Calculated properties

r2SCAN+rVV10 run on orthorhombic Ba4As in Fdd2 finished: ρλ along the worst axis = 878 ×10⁻¹⁶ Ω m², spin polarization of the current = 13 %
DFT (r2SCAN) run on CaY2MgAu4 in R-3m finished: ρλ along the worst axis = 14.5 ×10⁻¹⁶ Ω m²
DFT (r2SCAN) run on tetragonal Ta5Ba2O9 in P4/mmm finished: ρλ along the worst axis = 279 ×10⁻¹⁶ Ω m²
DFT (r2SCAN) run on tetragonal Fe4WV15 in P4/mmm finished: ρλ along the worst axis = 13.6 ×10⁻¹⁶ Ω m², spin polarization of the current = -38 %
DFT (r2SCAN) run on hexagonal PtPdTc6 in P-6m2 finished: ρλ along the worst axis = 14.2 ×10⁻¹⁶ Ω m²
r2SCAN+U run on BaV2SbO8 in P-3 finished: ρλ along the worst axis = 326 ×10⁻¹⁶ Ω m², spin polarization of the current = 66 %
DFT (r2SCAN) run on orthorhombic Zn6IrNi5 in Cmmm finished: ρλ along the worst axis = 12.8 ×10⁻¹⁶ Ω m²
DFT (r2SCAN) run on monoclinic NiMg2Si2 in C2/m finished: ρλ along the worst axis = 22.0 ×10⁻¹⁶ Ω m²
DFT (r2SCAN) run on rhombohedral AuCo2Ge4 in R-3m finished: ρλ along the worst axis = 32.1 ×10⁻¹⁶ Ω m²
DFT (r2SCAN) run on tetragonal In3AuMg4 in P4/mmm finished: ρλ along the worst axis = 10.8 ×10⁻¹⁶ Ω m²
DFT (r2SCAN) run on tetragonal GaZnY2 in P4/mmm finished: ρλ along the worst axis = 15.2 ×10⁻¹⁶ Ω m²
DFT (r2SCAN) run on Mn3NiIr12 in P4/mmm finished: ρλ along the worst axis = 11.8 ×10⁻¹⁶ Ω m², spin polarization of the current = 10 %
DFT (r2SCAN) run on orthorhombic Pd4Y3As4 in Immm finished: ρλ along the worst axis = 56.8 ×10⁻¹⁶ Ω m²
DFT (r2SCAN) run on tetragonal Sn2Ru2La in I4/mmm finished: ρλ along the worst axis = 27.4 ×10⁻¹⁶ Ω m²
r2SCAN+rVV10 run on La8P3NTe4 in R-3m finished: ρλ along the worst axis = 72.2 ×10⁻¹⁶ Ω m²
DFT (r2SCAN) run on rhombohedral Zn2Ag15Sr2 in R-3m finished: ρλ along the worst axis = 18.1 ×10⁻¹⁶ Ω m²
DFT (r2SCAN) run on tetragonal InPd2Li in I4/mmm finished: ρλ along the worst axis = 15.9 ×10⁻¹⁶ Ω m²
DFT (r2SCAN) run on monoclinic Zn2Pt4La3 in C2/m finished: ρλ along the worst axis = 28.2 ×10⁻¹⁶ Ω m²
DFT (r2SCAN) run on orthorhombic Zn5AgCa2 in Cmcm finished: ρλ along the worst axis = 22.8 ×10⁻¹⁶ Ω m²
DFT (r2SCAN) run on tetragonal IrMnZr2 in P4/mmm finished: ρλ along the worst axis = 9.36 ×10⁻¹⁶ Ω m², spin polarization of the current = 26 %
DFT (r2SCAN) run on WAlGe in P3212 finished: ρλ along the worst axis = 23.9 ×10⁻¹⁶ Ω m²
DFT (r2SCAN) run on AgVS2 in P63/mmc finished: ρλ along the worst axis = 945 ×10⁻¹⁶ Ω m²
DFT (r2SCAN) run on tetragonal In3AgSc12 in P4/mmm finished: ρλ along the worst axis = 36.7 ×10⁻¹⁶ Ω m², spin polarization of the current = 28 %
DFT (r2SCAN) run on monoclinic Zn2Sc2Ge3 in C2/m finished: ρλ along the worst axis = 44.0 ×10⁻¹⁶ Ω m²
DFT (r2SCAN) run on monoclinic ZnPd6Ba2As in C2/m finished: ρλ along the worst axis = 62.7 ×10⁻¹⁶ Ω m²
DFT (r2SCAN) run on orthorhombic InZnNb6 in Cmmm finished: ρλ along the worst axis = 16.8 ×10⁻¹⁶ Ω m²
DFT (r2SCAN) run on tetragonal RhCaGe in P4/nmm finished: ρλ along the worst axis = 19.5 ×10⁻¹⁶ Ω m²
DFT (r2SCAN) run on Sr2NiRh3Sn4 in P-4m2 finished: ρλ along the worst axis = 36.4 ×10⁻¹⁶ Ω m²
DFT (r2SCAN) run on monoclinic Ga2Au2Ni in P21/m finished: ρλ along the worst axis = 19.1 ×10⁻¹⁶ Ω m²
DFT (r2SCAN) run on tetragonal Al4Mn5Ta in P4/mmm finished: ρλ along the worst axis = 41.6 ×10⁻¹⁶ Ω m²
DFT (r2SCAN) run on monoclinic Zn5Pd2Ba5 in C2/m finished: ρλ along the worst axis = 31.4 ×10⁻¹⁶ Ω m²
DFT (r2SCAN) run on orthorhombic IrLa5Ge2 in Pbam finished: ρλ along the worst axis = 79.2 ×10⁻¹⁶ Ω m², spin polarization of the current = -9 %